r2SCAN run on Sr2Pt3CuGe4 (space group P-4m2) finished: DOS at the Fermi level (SOC included) = 0.42 per eV per atom
SCAN run on TiOsRuSi (space group F-43m) finished: V/N = 13.2 A^3/atom
r2SCAN run on ordered Ba0.5Sr0.25Ca0.25 (space group Pmmm) finished: interband imaginary permittivity ε″ at 3 eV = 2.9, interband imaginary permittivity ε″ at 5 eV = 1.9
r2SCAN run on WRu2 (space group Cmcm) finished: ΔHf = 0.06 eV atom⁻¹